DFT results

Task: estimate the r²SCAN+U result for K2Cu2NiF6 in C2/m, no. 12.
Answer: energy above the convex hull 209 meV/atom and density ρ 3.88 g/cm3

Q: What does r²SCAN+rVV10 give for C20H14F4I2N4O2 in P-1, no. 2?
A: The mh* (∥ a) is 1.9 m0, the hole effective mass at 12° from the c* axis is 5.4 m0 and the effective hole mass along a direction 13 degrees from the crystallographic b axis is 23 m0.